Calculated properties

1. Sr2ZnS3 [Pnma], Fe(Zn): r2SCAN with HSE06 band edges emission linewidth at 300 K for electron capture by the +1 charge state 0.39 eV
2. ferroelectric orthorhombic HfO2, La(Hf): r2SCAN with HSE06 band edges emission linewidth at 300 K for electron capture by the 0 charge state 0.68 eV
3. ordered Hf0.5Zr0.5O2 [P-1], v(O), atomic position 2i: 0.43, 0.17, 0.34: r2SCAN with HSE06 band edges (remark: further charges may be stable) full width at half maximum of the emission band at 300 K for hole capture at charge +1 0.64 eV
4. ordered Mg0.5Zn0.5O [R-3m], N(O): r2SCAN with HSE06 band edges emission linewidth at 300 K for electron capture by the 0 charge state 0.65 eV
5. orthorhombic YF3 [Pnma], O on F's site, site 4c at 0.48 0.25 0.91: DD-RSH-CAM full width at half maximum of the emission band at 300 K for hole capture at charge -1 0.89 eV
6. BiCdS2Br [C2/m], Fe on Cd's site, site 2a at 0 0 0: r2SCAN with HSE06 band edges emission linewidth at 300 K for electron capture by the +1 charge state 0.34 eV
7. ordered Cd0.25Zn0.75Se [P-43m], Se(Zn): r2SCAN with HSE06 band edges (remark: further charges may be stable) emission linewidth at 300 K for electron capture by the +1 charge state 0.40 eV
8. ZnGaAlO4 [Imma], v(Ga): r2SCAN with HSE06 band edges emission linewidth at 300 K for electron capture by the -2 charge state 0.70 eV